DFT results

MgTi4 (Immm) was studied in r2SCAN, where its density of states at the Fermi level equals 0.76 per eV per atom. FeNb3S6 (P6322) was studied in r2SCAN, where its density of states at the Fermi level equals 0.48 per eV per atom. LaMg11Al (C2/m) was studied in r2SCAN, where its density of states at the Fermi level equals 0.37 per eV per atom. orthorhombic NpIr5P2 (No. 71) was studied in r2SCAN, where its density of states at the Fermi level equals 0.28 per eV per atom. Within r2SCAN, tetragonal VCr3Pd12 (No. 123) is found to have a density of states at the Fermi level of 1.13 per eV per atom. Mn5S6 (C2/m) was studied in r2SCAN, where its density of states at the Fermi level equals 0.29 per eV per atom. tetragonal MoNi12In3 (No. 123) was studied in r2SCAN, where its density of states at the Fermi level equals 0.47 per eV per atom. monoclinic Ti4VZn (No. 12) was studied in r2SCAN, where its density of states at the Fermi level equals 0.71 per eV per atom. rhombohedral Y5BiP4 (No. 166) was studied in r2SCAN, where its density of states at the Fermi level equals 0.17 per eV per atom. monoclinic Zr6Mn7 (No. 12) was studied in r2SCAN, where its density of states at the Fermi level equals 0.95 per eV per atom. Within r2SCAN, cubic Co2Pd (No. 227) is found to have a density of states at the Fermi level of 0.69 per eV per atom. Within r2SCAN, WMoB (Fmmm) is found to have a density of states at the Fermi level of 0.61 per eV per atom. Within r2SCAN, tetragonal Mg2Zn2Al (No. 127) is found to have a density of states at the Fermi level of 0.34 per eV per atom. Within r2SCAN+rVV10, tetragonal Ca8SnBi5 (No. 82) is found to have a density of states at the Fermi level of 0.12 per eV per atom. tetragonal SrCaLa2Co (No. 123) was studied in r2SCAN, where its density of states at the Fermi level equals 0.94 per eV per atom. orthorhombic IrInGa2 (No. 63) was studied in r2SCAN, where its density of states at the Fermi level equals 0.29 per eV per atom.